Lu2Te5O13 in P-1 | r2SCAN+rVV10 | electrons per atom (filled shells, Lu 5d) 1.2 | band centre from the valence band top (filled shells, Lu 5d) -3.46 eV | electrons per atom (filled shells, Lu 4f) 14 | band centre from the valence band top (filled shells, Lu 4f) -2.08 eV | electrons per atom (filled shells, Te 5s) 1.4 | band centre from the valence band top (filled shells, Te 5s) -8.10 eV
Sr4CrN4 in Pnma | r²SCAN | electrons per atom (filled shells, Cr 3d) 4.5 | band centre from the valence band top (filled shells, Cr 3d) -2.95 eV | electrons per atom (filled shells, N 2p) 4.5 | band centre from the valence band top (filled shells, N 2p) -2.29 eV
tetragonal TiTa5W2 in I4/mmm, #139 | r²SCAN | electrons per atom (filled shells, Ti 3d) 2.8 | band centre from the Fermi level (filled shells, Ti 3d) -1.24 eV | electrons per atom (filled shells, Ta 5d) 4.0 | band centre from the Fermi level (filled shells, Ta 5d) -1.85 eV | electrons per atom (filled shells, W 5d) 5.0 | band centre from the Fermi level (filled shells, W 5d) -2.09 eV
orthorhombic Rb2CrO4 in Pnma, #62 | r²SCAN | electrons per atom (filled shells, Rb 4p) 6.0 | band centre from the valence band top (filled shells, Rb 4p) -8.36 eV | electrons per atom (filled shells, Cr 3d) 3.9 | band centre from the valence band top (filled shells, Cr 3d) -3.18 eV | electrons per atom (filled shells, O 2p) 4.8 | band centre from the valence band top (filled shells, O 2p) -1.58 eV
Hf3NiPt2GaAl2 in Amm2 | r²SCAN | electrons per atom (filled shells, Ga 4s) 1.1 | band centre from the Fermi level (filled shells, Ga 4s) -7.24 eV | electrons per atom (filled shells, Ga 4p) 2.5 | band centre from the Fermi level (filled shells, Ga 4p) -3.44 eV | electrons per atom (filled shells, Al 3p) 2.4 | band centre from the Fermi level (filled shells, Al 3p) -3.49 eV
tetragonal Cr5Rh in P4/mmm, #123 | r²SCAN | electrons per atom (filled shells, Cr 3d) 5.0 | band centre from the Fermi level (filled shells, Cr 3d) -2.47 eV | electrons per atom (filled shells, Rh 4d) 8.3 | band centre from the Fermi level (filled shells, Rh 4d) -2.97 eV
orthorhombic ErCrO3 in Pnma, #62 | r2SCAN+U | electrons per atom (filled shells, Er 5d) 1.2 | band centre from the valence band top (filled shells, Er 5d) -3.87 eV | electrons per atom (filled shells, Cr 3d) 4.1 | band centre from the valence band top (filled shells, Cr 3d) -2.29 eV | electrons per atom (filled shells, O 2p) 5.0 | band centre from the valence band top (filled shells, O 2p) -3.32 eV
monoclinic Ag3SbI2F6 in C2/m, #12 | r²SCAN | electrons per atom (filled shells, I 5p) 5.3 | band centre from the valence band top (filled shells, I 5p) -2.17 eV | electrons per atom (filled shells, F 2p) 5.6 | band centre from the valence band top (filled shells, F 2p) -4.89 eV
rhombohedral Rb4BeAs2 in R-3m, #166 | r2SCAN+rVV10 | electrons per atom (filled shells, Rb 4p) 6.0 | band centre from the valence band top (filled shells, Rb 4p) -11.85 eV | electrons per atom (filled shells, As 4s) 1.6 | band centre from the valence band top (filled shells, As 4s) -9.10 eV | electrons per atom (filled shells, As 4p) 4.4 | band centre from the valence band top (filled shells, As 4p) -0.86 eV
monoclinic CaAg2Au in P21/c, #14 | r²SCAN | electrons per atom (filled shells, Ag 4d) 9.9 | band centre from the Fermi level (filled shells, Ag 4d) -4.92 eV | electrons per atom (filled shells, Au 5d) 9.8 | band centre from the Fermi level (filled shells, Au 5d) -4.50 eV
tetragonal Ti2FeNiBi2 in I-42d, #122 | r²SCAN | electrons per atom (filled shells, Bi 6s) 1.6 | band centre from the valence band top (filled shells, Bi 6s) -11.98 eV | electrons per atom (filled shells, Bi 6p) 3.8 | band centre from the valence band top (filled shells, Bi 6p) -3.87 eV
Sc4AgAl3 in P4/mmm | r²SCAN | electrons per atom (filled shells, Sc 3d) 1.9 | band centre from the Fermi level (filled shells, Sc 3d) -1.87 eV | electrons per atom (filled shells, Ag 4d) 9.7 | band centre from the Fermi level (filled shells, Ag 4d) -5.36 eV | electrons per atom (filled shells, Al 3p) 2.4 | band centre from the Fermi level (filled shells, Al 3p) -2.69 eV
monoclinic Y3Fe4Ge4 in C2/m, #12 | r²SCAN | electrons per atom (filled shells, Ge 4p) 3.3 | band centre from the Fermi level (filled shells, Ge 4p) -3.03 eV
tetragonal Zr2MoGa in P4/mmm, #123 | r²SCAN | electrons per atom (filled shells, Zr 4d) 3.0 | band centre from the Fermi level (filled shells, Zr 4d) -1.73 eV | electrons per atom (filled shells, Mo 4d) 5.4 | band centre from the Fermi level (filled shells, Mo 4d) -1.41 eV | electrons per atom (filled shells, Ga 4s) 1.1 | band centre from the Fermi level (filled shells, Ga 4s) -6.72 eV
triclinic CuNi2Ge4O12 in P-1, #2 | r2SCAN+U | electrons per atom (filled shells, Ge 4p) 0.9 | band centre from the valence band top (filled shells, Ge 4p) -4.90 eV | electrons per atom (filled shells, O 2p) 5.0 | band centre from the valence band top (filled shells, O 2p) -3.23 eV
monoclinic Li2ThGeSe4 in P2/m, #10 | r²SCAN | electrons per atom (filled shells, Se 4p) 4.7 | band centre from the valence band top (filled shells, Se 4p) -2.45 eV